First-principles data

rhombohedral magnesium cyanamide (MgCN2) (R-3m), +2.25% shear strain between [11-20] and [1-100] by PET-OMat-S (machine-learned potential) => energy relative to the unstrained cell 0.844 meV/atom, shear stress 1.077 GPa
Ga4Al4Sb5As3 (P3m1), -2.25% biaxial strain in the (11-20) plane by DFT (r2SCAN) => energy relative to the unstrained cell 11.11 meV/atom, mean in-plane stress, positive in tension -2.993 GPa
Y2WMoGe2C (Cm), +3% uniaxial strain along [001], other dimensions held by PET-OMAD-S (machine-learned potential) => energy relative to the unstrained cell 8.686 meV/atom, uniaxial stress, positive in tension 5.120 GPa
half-Heusler TiPtGe, -0.75% uniaxial strain along [110] by WC => energy relative to the unstrained cell 0.603 meV/atom, uniaxial stress, positive in tension -1.304 GPa
tetragonal barium peroxide (I4/mmm), +0.75% uniaxial strain along [110] by DFT (r2SCAN) => energy relative to the unstrained cell 0.305 meV/atom, uniaxial stress, positive in tension 0.990 GPa
cristobalite-type aluminium phosphate (I-4), -2% biaxial strain in the (001) plane by DFT (PBEsol) => energy relative to the unstrained cell 1.441 meV/atom, mean in-plane stress, positive in tension -0.646 GPa
rhombohedral carbon (C) (R-3m), +1.2% shear strain between [1-100] and [0001] by rVV10 (remark: doubtful: the cell may not be fully relaxed) => energy relative to the unstrained cell -0.010 meV/atom, shear stress -0.021 GPa
rhombohedral yttrium scandium aluminum nitride (YSc5AlN7) (R3m), -1% uniaxial strain along [1-100] by MACE-MPA-0 (machine-learned potential) => energy relative to the unstrained cell 1.226 meV/atom, uniaxial stress, positive in tension -3.434 GPa
orthorhombic disilver trioxide (Ag2O3) (Fdd2), +1.12% shear strain between [010] and [001] by DFT (r2SCAN) => energy relative to the unstrained cell 0.265 meV/atom, shear stress 0.604 GPa
PtCo3Ni (R3m), -1.5% uniaxial strain along [010] by PET-OMat-S (machine-learned potential) => energy relative to the unstrained cell 2.599 meV/atom, uniaxial stress, positive in tension -4.764 GPa
AgSbGa2S5, freestanding sheet, -1% biaxial strain in its plane by PET-OMat-S (machine-learned potential) => energy relative to the unstrained cell 1.106 meV/atom, mean in-plane stress, positive in tension -1.189 N/m
BaNb2O6 (C2/m), -0.8% uniaxial strain along [001] by SevenNet-l3i5 (machine-learned potential) => energy relative to the unstrained cell 0.387 meV/atom, uniaxial stress, positive in tension -0.955 GPa
C4H9NO2Se (P-1), +1% uniaxial strain along [010] by r2SCAN+D3(BJ) => energy relative to the unstrained cell 0.139 meV/atom, uniaxial stress, positive in tension 0.462 GPa
beta-hafnium molybdate, +1% biaxial strain in the (001) plane by DFT (PBEsol) => energy relative to the unstrained cell 1.538 meV/atom, mean in-plane stress, positive in tension 1.887 GPa
tetragonal BeAg2GeS4 (I-4), +1.12% shear strain between [110] and [001] by DFT (r2SCAN) => energy relative to the unstrained cell 0.186 meV/atom, shear stress 0.273 GPa
tetragonal intermetallic Ir3Co (I4/mmm), -2% uniaxial strain along [001] by MACE-MPA-0 (machine-learned potential) => energy relative to the unstrained cell 7.248 meV/atom, uniaxial stress, positive in tension -8.493 GPa